First-principles data

Crystal, Space group, Theory, Result
MnH2I5, P1, r²SCAN+U+rVV10, volume of the conventional unit cell (8 atoms) 247.4 Å³
monoclinic LaO4V, -, DFT-r2SCAN, unit cell volume (24 atoms) 334.3 Å³
GeO4Zr, "Cmmm, #65", DFT-r2SCAN, unit cell volume (12 atoms) 133.4 Å³
wurtzite OZn, "P63mc, #186", r²SCANh, unit-cell volume 46.96 Å³; number of atoms in the cell 4; volume per atom 11.74 Å³
BaRhCuSn2, F222, PET-MAD-S 1.6 (machine-learned potential), unit cell volume 486.2 Å³; number of formula units Z 4
B3Ba4N6Na, "Im-3m, #229", LAK, volume of the conventional unit cell 508.4 Å³; number of formula units Z 2; volume per atom 18.16 Å³
AlAuGa2Ge2Sc3, "Amm2, #38", DFT-r2SCAN, volume of the conventional unit cell (Z = 2) 322.9 Å³; volume per atom 17.94 Å³
NSnZr3, "Cmcm, #63", DFT-r2SCAN, unit cell volume 367.2 Å³; number of atoms in the cell 20; volume per atom 18.36 Å³